{"formula": "tuite (tricalcium orthophosphate)", "case": "(0001)-oriented surface", "xc": "G0W0@r2SCAN, with the vacuum from r2SCAN", "surface electron affinity by G0W0 [eV]": -2.33, "surface ionisation energy by G0W0 at the most stable face [eV]": 6.58}